DFT results

HfZrAuN [Cmcm]
functional: DFT (r2SCAN)
V_zz at the Zr nucleus: -4.24 ×10²¹ V/m²
asymmetry parameter η of the Zr EFG tensor: 0.72

tin sulfide SnS2 [Fd-3m], substitutional phosphorus impurity at the sulfur site
functional: r2SCAN with HSE06 band edges
remark: further charges may be stable
transition level (+3/0) above E_v: 1.07 eV
transition level (+3/0) below E_c: 1.00 eV
acceptor level (0/-1) above E_v: 1.22 eV
acceptor level (0/-1) below E_c: 0.86 eV

copper cadmium aluminum telluride CuCd2AlTe4 [I-42m]
functional: LAK
remark: doubtful: it includes the strain energy of another functional's geometry
formation energy: -0.49 eV/atom

C9H16N2O4S [P2_1]
functional: hybrid DFT (HSE06)
computed E_g^dir: 6.33 eV
computed electronic band gap E_g with SOC included: 6.27 eV

SrPtH2Cl8 [P-1]
functional: r2SCAN+rVV10
distance to the convex hull: 49 meV atom⁻¹
atomization energy per atom: 3.13 eV/atom
crystal density: 3.31 g cm⁻³
spin-orbit-corrected formation energy per atom: -1.201 eV/atom

tungsten aluminum nitride WAlN2 [P3m1]
functional: PET-MAD-S 1.6 (machine-learned potential)
V/N: 11.0 Å^3/atom

Fm-3m TbTe(100) on Fm-3m CaS(100)
functional: r2SCAN+rVV10 with HSE06 band edges
remark: this method failed a lab check: a barrier's change between two metals on one substrate; 4f levels left out
n-type Schottky barrier: 0.47 eV
p-type Schottky barrier: 2.93 eV

tantalum copper silicide Ta5Cu4Si4 [I4/m]
functional: DFT (r2SCAN)
ε″ (interband, 0.5 eV): 48
ε″ (interband, 0.75 eV): 42
ε″ (interband, 1 eV): 35
ε″ (interband, 1.25 eV): 31
ε″ (interband, 1.5 eV): 30
ε″ (interband, 2 eV): 20

magnesium chromium plutonium oxide MgCrPuO6 [P2_1/c]
functional: DFT (r2SCAN)
magnitude of the Cr spin magnetic moment with spin-orbit coupling: 0.84 μB
magnitude of the Pu spin magnetic moment with spin-orbit coupling: 2.42 μB

ScIr2Ga intermetallic [Fm-3m], (110) biaxial strain, ε = +1%
functional: WC
near-Fermi-level density of states (DOS, window half-width ≈ 0.2 eV): 0.123 states/eV per atom

cesium bismuth uranium selenide Cs2Bi2USe6 [C2/m]
functional: r2SCAN+rVV10
effective hole mass parallel to a: 11 m_e

bismuth tin oxide Bi12SnO20 [I23]
functional: DFT (r2SCAN)
optical permittivity ε_opt: 5.72
phonon contribution to the static permittivity: 33.7
optical index n: 2.39
double refraction: 0.000
reflectance in the transparent region below the gap: 0.168
electronic polarizability: 78.8 Å³ per formula unit

BaMgB2O5 [C2], (100) biaxial strain, ε = -0.5%
functional: DFT (PBEsol)
min. optical phonon freq. at Γ (imag. as negative): 109.3 cm-1

YBr2Cl [C2/m]
functional: r2SCAN+rVV10
hole effective mass along [101]: 0.84 m_e
hole mass 3° off [10−1]: 4.7 m_e
hole effective mass along the b axis: 5.0 m_e

Na4PbSi2S6 [C2]
functional: r2SCAN shifted to the HSE06 gap with spin–orbit coupling
threshold energy for direct absorption of 1 per micrometer: 2.93 eV
computed excess of the optical onset over the energy gap: 0.37 eV
threshold energy for direct absorption of 10 per micrometer: 3.21 eV
direct absorption coefficient at 589 nm: 0.00 per μm
ideal solar cell efficiency η (thickness L = 0.5 μm, direct absorption): 4.6 %

potassium lithium molybdenum oxide K2Li2MoO4 [C2/m]
functional: HISS
computed bandgap: 2.36 eV